compound; symmetry; functional; result
Li2NbOsSe6; R3; SevenNet-0 (machine-learned potential); "unit cell volume (hexagonal axes) 626.7 Å³; number of formula units Z 3; volume per atom 20.89 Å³"
tetragonal RuCa7O7; P4/nmm; r²SCAN; unit cell volume (30 atoms) 414.9 Å³
Fe13In3; Amm2; r²SCAN; unit cell volume (Z = 2) 431.4 Å³
Hf3ZnO; Cmcm; r²SCAN; unit cell volume (Z = 4) 323.4 Å³
monoclinic InRb5C2O6F2; Pm; HISS+SOC; unit cell volume (Z = 1) 307.0 Å³
monoclinic Cu4O; C2/c; r²SCAN; "unit cell volume 892.8 Å³; number of formula units Z 16"
Ga3AlN4; R-3m; LDA; "unit cell volume (hexagonal axes) 215.5 Å³; number of atoms in the cell 24"
hexagonal SnU; P63/mmc; optB86b-vdW; "unit cell volume 113.8 Å³; number of formula units Z 2; volume per atom 28.44 Å³"
orthorhombic Nb3CN2; Amm2; HSE06; "unit cell volume (12 atoms) 138.1 Å³; volume per atom 11.51 Å³"
orthorhombic GeSiB6; Imma; r²SCAN; "unit cell volume 663.7 Å³; number of atoms in the cell 64"
Cu3S2; R32; HSE06; "unit cell volume (hexagonal axes, 15 atoms) 234.1 Å³; volume per atom 15.61 Å³"
monoclinic CuLaOI2; P21/m; r²SCAN; "unit cell volume 279.5 Å³; number of formula units Z 2"